Calculated properties

PBE+D3(BJ) gives 6R-TaS2 (R3m) a cell volume (hexagonal axes, Z = 6) of 331.6 Å³.